Simulation summary

Bi2Mg2Eu (space group P-3m1, No. 164); r2SCAN+D4 (remark: other calculations of this phase find no net moment); M_tot per f.u. 7.0 μB
InTlCa2 (space group Fm-3m, No. 225); r²SCAN; M_tot per f.u. 0.00 μB
Ti2Ni7O11 (space group C2/m, No. 12); r2SCAN+U (remark: the magnetic order is undecided); M_tot per f.u. 2.0 μB
Sc2Pd2In (space group P42/mnm); r²SCAN; M_tot per f.u. 0.00 μB
rock-salt calcium telluride; r²SCAN; M_tot per f.u. 0.00 μB
MnZnF5 (space group C2/c, No. 15); r2SCAN+U; M_tot per f.u. 0.00 μB
Be2P2O7 (space group C2); r2SCAN+rVV10; M_tot per f.u. 0.00 μB
SrEuAu2Zn4Ge2 (space group Amm2); rev-vdW-DF2+U (remark: another spin order may be lower); M_tot per f.u. 7.06 μB
VTiO4 (space group Cmmm); GGA-PBE; M_tot per f.u. 1.00 μB
Pd2FeSe2 (space group Ibam, No. 72); r²SCAN; M_tot per f.u. 0.00 μB
YCeSb2 (space group R-3m, No. 166); r²SCAN (remark: the magnetic order is undecided); M_tot per f.u. 0.00 μB
CrMnY4Mg2B2 (space group I4/mmm, No. 139); SCAN+rVV10 (remark: another spin order may be lower); M_tot per f.u. 4.86 μB
V3Se4 (space group C2/m, No. 12); r2SCAN+rVV10; M_tot per f.u. 0.00 μB
FeScLa2O6 (space group P-6m2, No. 187); SOGGA (remark: another spin order may be lower); M_tot per f.u. 4.98 μB
perovskite zinc metagermanate (space group Pnma, No. 62); HSE; M_tot per f.u. 0.00 μB
Zn2K2Se3 (space group C2/c, No. 15); r2SCAN+rVV10; M_tot per f.u. 0.00 μB
bixbyite-type Zr2ON2 (space group Ibca, No. 73); r²SCAN; M_tot per f.u. 0.00 μB
FeSeS (space group Pbca, No. 61); r2SCAN+rVV10; M_tot per f.u. 0.00 μB
hexavanadium tridecaoxide (space group C2/m, No. 12); r2SCAN0; M_tot per f.u. 4.00 μB
IrSBr (space group P-3, No. 147); r2SCAN+rVV10; M_tot per f.u. 0.00 μB
Cr2FeGaN (space group P4/mmm); r²SCAN (remark: other calculations of this phase find no net moment); M_tot per f.u. 7.51 μB
AlTiNbO6 (space group P42nm); r²SCAN; M_tot per f.u. 0.00 μB
Ba3BN3 (space group P63/m, No. 176); r²SCAN; M_tot per f.u. 0.00 μB
Sr3Cd3Si4O14 (space group P1); r²SCAN; M_tot per f.u. 0.00 μB